First-principles data

La2Zn3In (space group Fmmm) was studied in r²SCAN, where its magnetic moment equals 0.57 μB per formula unit.
2H-VTe2 (space group P63/mmc) was studied in r2SCAN+D3(BJ) (remark: other calculations of this phase find no net moment), where its magnetic moment equals 1.00 μB/formula unit.
Within r2SCAN+rVV10, CaCoSc2SbI4 (space group R3m) is found to have a magnetic moment per formula unit of 0.00 μB.
YNi7O12 (space group Im-3) was studied in r2SCAN+U, where its total magnetic moment per formula unit equals 7.0 μB.